First-principles data

Rh₂CuIn₃ (Cmmm) was studied in PET-OMat-S (machine-learned potential), where its unit-cell volume equals 205.7 Å³ and its number of formula units Z equals 2. MgNiSn (Pnma) was studied in DFT (r2SCAN), where its volume of the conventional unit cell equals 221.5 Å³ and its number of formula units Z equals 4. Ir₅In₃ (Cmmm) was studied in DFT (r2SCAN), where its cell volume equals 258.1 Å³, its number of formula units Z equals 2 and its volume per atom equals 16.13 Å³. Within DFT (PBEsol), Mo₆CoNiB₆ (C2/m) is found to have a unit cell volume of 282.4 Å³ and a number of formula units Z of 2. Ca₄Tl₄S₄BrCl₃ (R3m) was studied in r2SCAN+rVV10, where its cell volume V (hexagonal axes) equals 1342 Å³ and its number of atoms in the cell equals 48. chalcopyrite ZnGeP₂ (I4̄2d) was studied in HISS, where its volume of the unit cell (Z = 4) equals 316.0 Å³. Within SevenNet-l3i5+D3(BJ) (machine-learned potential), Se₂F (C2/m) is found to have a unit cell volume (12 atoms) of 225.5 Å³ and a volume per atom of 18.79 Å³. Within DFT (PBE), Ta₂Co (I4/mcm) is found to have a unit cell volume of 187.3 Å³, a number of formula units Z of 4 and a volume per atom of 15.61 Å³. Within r2SCAN+rVV10, GdBiBr₆ (C2) is found to have a unit cell volume of 563.8 Å³ and a number of atoms in the cell of 16. Within DFT (PBEsol), GeSiO₄ (Pmmm) is found to have a unit cell volume of 103.8 Å³ and a number of formula units Z of 2. Within TPSS, CaMoO₄ (I4₁/amd) is found to have a unit cell volume of 367.6 Å³ and a number of formula units Z of 4. BaCu2Ga (C2/m) was studied in hybrid DFT (HSE06), where its unit-cell volume equals 185.1 Å³, its number of atoms in the cell equals 8 and its volume per atom equals 23.14 Å³. Within DFT-LDA, TiSe₂ (P6₃mc) is found to have a cell volume V of 121.2 Å³ and a number of atoms in the cell of 6. Within mBEEF, TiRu₂MoN₄ (P3̄m1) is found to have a unit cell volume (8 atoms) of 78.98 Å³. TaNb3N4 (P-6m2) was studied in DFT (PBE), where its volume of the unit cell equals 85.81 Å³ and its number of formula units Z equals 1. Within Stillinger-Weber (force field), CdZnSeTe (Pm) is found to have a cell volume of 224.2 Å³ and a number of atoms in the cell of 8. Ni₂MnGa (P4/mmm) was studied in DFT (r2SCAN), where its conventional cell volume (4 atoms) equals 48.20 Å³. SrMgSi (P6₃/mmc) was studied in DFT (r2SCAN), where its unit cell volume equals 160.9 Å³, its number of formula units Z equals 2 and its volume per atom equals 26.81 Å³. Within DFT (r2SCAN), Mo₃Ge₂ (C2/m) is found to have a volume of the conventional unit cell of 2419 Å³ and a number of formula units Z of 32. Tl₂CdZnF₆ (P4/mmm) was studied in DFT (r2SCAN), where its cell volume equals 156.3 Å³ and its number of formula units Z equals 1. Within r2SCAN+rVV10, In₅Al₄P₉ (I4̄m2) is found to have a conventional cell volume of 830.5 Å³ and a number of formula units Z of 2. Within DFT (PBE), Ag₂Sc₂TeSe₃ (Fmm2) is found to have a volume of the conventional unit cell of 946.4 Å³, a number of formula units Z of 4 and a volume per atom of 29.57 Å³. PbSn (Pm3̄m) was studied in PET-OMAD-S (machine-learned potential), where its unit-cell volume equals 55.92 Å³, its number of atoms in the cell equals 2 and its volume per atom equals 27.96 Å³. Within DFT (PBEsol), Ni₅Ag₂Sb (I4/mmm) is found to have a cell volume V of 206.9 Å³ and a number of atoms in the cell of 16.